Computed values

Q: What does r2SCAN shifted to the HSE06 gap + SOC give for Rb₄Cd₂PbGe (Amm2)?
A: The refractive index along the a axis at 589 nm is 4.31, the refractive index n along [010] at λ = 589 nm is 2.45 and the index of refraction along c at a wavelength of 589 nm is 4.37.

Q: What does r2SCAN+rVV10 shifted to the HSE06 gap give for RbNp₂SbS₈ (Cm)?
A: The index of refraction at 589 nm for light polarized perpendicular to the ab-plane is 2.36, the refractive index along the a axis at 589 nm is 2.86 and the refractive index n along [010] at λ = 589 nm is 2.87.

Q: What does r2SCAN+rVV10 shifted to the HSE06 gap give for RbAgBiBr6 (C2)?
A: The refractive index at 589 nm in a direction 36° from the a axis is 1.94, the refractive index n along [010] at λ = 589 nm is 2.55 and the n (λ = 589 nm, E at 41° to c) is 2.61.

Task: estimate the r2SCAN shifted to the HSE06 gap result for KLi2Cu3As2 (R-3m).
Answer: n_o(589 nm) 3.56 and index of refraction along c at a wavelength of 589 nm 3.89

Q: What does r2SCAN+U shifted to the HSE06 gap give for InV3O8 (P1)?
A: The refractive index at 589 nm in a direction 35° from the a axis is 2.34, the n (λ = 589 nm, E at 42° to c) is 2.46 and the index of refraction at 589 nm along a principal axis tilted 28° from b is 2.68.

Q: What does r2SCAN+rVV10 shifted to the HSE06 gap give for RbBrCl (I4/mmm)?
A: The n_o(589 nm) is 1.58 and the index of refraction along c at a wavelength of 589 nm is 2.87.

Q: What does r2SCAN+rVV10 shifted to the HSE06 gap give for SrCaZnAs₂ (Cmc2₁)?
A: The refractive index along the a axis at 589 nm is 3.56, the refractive index n along [010] at λ = 589 nm is 3.57 and the index of refraction along c at a wavelength of 589 nm is 3.39.

Q: What does r2SCAN+rVV10 shifted to the HSE06 gap give for TlAsBr₃ (C2/m)?
A: The refractive index at 589 nm in a direction 6° from the a axis is 2.13, the refractive index at 589 nm for light polarized nearly perpendicular to the ab plane is 2.26 and the refractive index n along [010] at λ = 589 nm is 2.49.

Task: estimate the r2SCAN shifted to the HSE06 gap result for pre-perovskite PbTiO3 (I4/m).
Answer: n_o(589 nm) 2.36 and index of refraction along c at a wavelength of 589 nm 2.31
When PbTiO3 (P4mm) is measured, the refractive index is 2.52 (in the basal plane, n_infinity, electronic long-wavelength limit) and the refractive index is 2.5623 (at 1152 nm, along c, 298 K).

Q: What does r2SCAN+rVV10 shifted to the HSE06 gap give for Cs₄Au₂BiP (Amm2)?
A: The refractive index along the a axis at 589 nm is 3.77, the refractive index n along [010] at λ = 589 nm is 2.43 and the index of refraction along c at a wavelength of 589 nm is 3.40.

Q: What does r2SCAN+U shifted to the HSE06 gap give for Sr₃FeSbO₇ (I4mm)?
A: The n_o(589 nm) is 2.01 and the index of refraction along c at a wavelength of 589 nm is 1.99.

Q: What does r2SCAN shifted to the HSE06 gap give for Ba₄Nd₂Cu₂O₉ (P-4n2)?
A: The n_o(589 nm) is 2.00 and the index of refraction along c at a wavelength of 589 nm is 2.35.

Task: estimate the r2SCAN shifted to the HSE06 gap result for CuBS2 (P21).
Answer: refractive index n along [010] at λ = 589 nm 3.13, refractive index at 589 nm in a direction 12° from the a axis 3.25 and n (λ = 589 nm, E at 14° to c) 3.73

Task: estimate the r2SCAN+U+rVV10 shifted to the HSE06 gap result for FrNiI₃ (P6₃/mmc).
Answer: n_o(589 nm) 2.20 and index of refraction along c at a wavelength of 589 nm 2.23

Task: estimate the r2SCAN shifted to the HSE06 gap result for Na5AgGe2S7 (C2/c).
Answer: refractive index at 589 nm in a direction 50° from the a axis 2.16, n (λ = 589 nm, E at 36° to c) 2.22 and refractive index n along [010] at λ = 589 nm 2.24

Task: estimate the r2SCAN+rVV10 shifted to the HSE06 gap result for C13H16BF2NO3 (P1).
Answer: refractive index at 589 nm in a direction 19° from the a axis 1.55, index of refraction at 589 nm along a principal axis tilted 52° from b 1.86 and n (λ = 589 nm, E at 40° to c) 2.01

Q: What does r2SCAN shifted to the HSE06 gap give for Cs₃OsO₅ (Cmcm)?
A: The refractive index along the a axis at 589 nm is 2.19, the refractive index n along [010] at λ = 589 nm is 1.89 and the index of refraction along c at a wavelength of 589 nm is 1.95.

Task: estimate the r2SCAN+rVV10 shifted to the HSE06 gap result for C₂H₆ClNO₄S₂ (P2₁/c).
Answer: n (λ = 589 nm, E at 6° to c) 1.60, refractive index n along [010] at λ = 589 nm 1.66 and refractive index (589 nm, nearly ⊥ bc plane) 1.75

Task: estimate the r2SCAN+rVV10 shifted to the HSE06 gap result for AlGeSe₃ (P-31m).
Answer: n_o(589 nm) 3.31 and index of refraction along c at a wavelength of 589 nm 2.69

Task: estimate the r2SCAN+rVV10 shifted to the HSE06 gap result for Cs₂TcCl₄F₂ (C2/m).
Answer: refractive index at 589 nm in a direction 50° from the a axis 1.70, n (λ = 589 nm, E at 39° to c) 1.88 and index of refraction at 589 nm along a principal axis tilted 5° from b 1.88

Task: estimate the r2SCAN shifted to the HSE06 gap result for CaMg₂F₆ (C2/m).
Answer: refractive index (589 nm, nearly ⊥ bc plane) 1.37, n (λ = 589 nm, E at 5° to c) 1.38 and refractive index n along [010] at λ = 589 nm 1.38
In experiments on CaMg2F6 (phase not stated), the refractive index is 1.411 (at 589 nm, greatest principal value).

Task: estimate the r2SCAN+rVV10 shifted to the HSE06 gap result for NpHI2 (Cm).
Answer: index of refraction at 589 nm for light polarized perpendicular to the ab-plane 2.34, refractive index n along [010] at λ = 589 nm 2.34 and refractive index along the a axis at 589 nm 2.38

Task: estimate the r2SCAN+rVV10 shifted to the HSE06 gap result for Tl₃NdY₂Se₆ (C2/m).
Answer: refractive index n along [010] at λ = 589 nm 2.95, refractive index along the a axis at 589 nm 2.95 and index of refraction at 589 nm for light polarized perpendicular to the ab-plane 3.06

Q: What does r2SCAN+rVV10 shifted to the HSE06 gap give for AgIn₄AlTe₈ (P-42m)?
A: The n_o(589 nm) is 3.20 and the index of refraction along c at a wavelength of 589 nm is 3.58.